Calculated properties

r2SCAN predicts that AuSrBaGeSi2 (Fmmm) has a second-order elastic constant C11 of 156 GPa, a second-order elastic constant C12 of 24.1 GPa, a second-order elastic constant C13 of 36.3 GPa, a second-order elastic constant C22 of 101 GPa, a second-order elastic constant C23 of 23.8 GPa and a second-order elastic constant C33 of 155 GPa.
r2SCAN gives MnV6Ge (Pm-3) a second-order elastic constant C11 of 319 GPa, a second-order elastic constant C12 of 89.8 GPa and a second-order elastic constant C44 of 94.1 GPa.